{"compound": "tetragonal ThB4", "space_group": "#127", "system": "element: Th", "method": "r²SCAN, harmonic, at constant volume", "harmonic phonon specific heat Cph at 298 K using the r2SCAN functional [J/(mol K)]": 75.5}
{"compound": "orthorhombic ZnHf2N", "space_group": "#63", "method": "r²SCAN", "distance to the convex hull [meV/atom]": 41, "cohesive energy Ec [eV per atom]": 5.84, "DOS at the Fermi level [per eV per atom]": 0.39, "unenhanced Sommerfeld coefficient γ [mJ/(mol K²)]": 3.72, "density [g/cc]": 12.11, "SOC-corrected formation energy [eV per atom]": -1.093}
{"compound": "FeRhPt2", "space_group": "P4/mmm", "method": "r²SCAN", "distance to the convex hull [meV/atom]": 0.0, "cohesive energy Ec [eV per atom]": 5.64, "DOS at the Fermi level [per eV per atom]": 0.63, "unenhanced Sommerfeld coefficient γ [mJ/(mol K²)]": 5.96, "density [g/cc]": 15.95, "SOC-corrected formation energy [eV per atom]": -0.262}
{"compound": "tetragonal Pd5La2Si", "space_group": "#107", "method": "r²SCAN", "distance to the convex hull [meV/atom]": 78, "cohesive energy Ec [eV per atom]": 4.96, "DOS at the Fermi level [per eV per atom]": 0.11, "unenhanced Sommerfeld coefficient γ [mJ/(mol K²)]": 2.08, "density [g/cc]": 8.38}